Eu3Bi2 (No. 167)
functional: DFT-PBEsol
volume of the conventional unit cell (hexagonal axes): 1231 Å³
number of formula units Z: 6

DyZrSn (I4/mmm)
functional: DFT (r2SCAN)
volume of the conventional unit cell (Z = 4): 314.0 Å³
volume per atom: 26.17 Å³

Mo2Co3Ni3 (No. 47)
functional: MACE-MPA-0 (machine-learned potential)
volume of the conventional unit cell: 93.89 Å³
number of formula units Z: 1

Pb2Zn2STe3 (No. 12)
functional: MACE-MPA-0 (machine-learned potential)
volume of the conventional unit cell: 512.3 Å³
number of formula units Z: 2
volume per atom: 32.02 Å³

fluorite TiO2 (No. 225)
functional: GFN1-xTB (tight binding)
volume of the conventional unit cell: 108.6 Å³
number of formula units Z: 4

Mg3CTe (Pm-3m)
functional: r2SCAN+rVV10
volume of the conventional unit cell: 88.80 Å³
number of atoms in the cell: 5
volume per atom: 17.76 Å³

BaSr5O6 (No. 123)
functional: hybrid DFT (HSE06)
volume of the conventional unit cell (Z = 1): 214.3 Å³

Sc2VInC (No. 123)
functional: DFT (r2SCAN)
volume of the conventional unit cell (5 atoms): 85.30 Å³

SiGe3O8 (P3)
functional: DFT-PBE
volume of the conventional unit cell (12 atoms): 212.6 Å³
volume per atom: 17.72 Å³

Fe2W2O9 (No. 36)
functional: r2SCAN+U
volume of the conventional unit cell (Z = 4): 730.1 Å³
volume per atom: 14.04 Å³

BaSrZr2O6 (No. 123)
functional: rigid-ion Morse (force field)
volume of the conventional unit cell (10 atoms): 145.8 Å³

Mn2FeIn (P4/mmm)
functional: hybrid DFT (HSE06)
remark: doubtful
volume of the conventional unit cell (Z = 1): 67.97 Å³
volume per atom: 16.99 Å³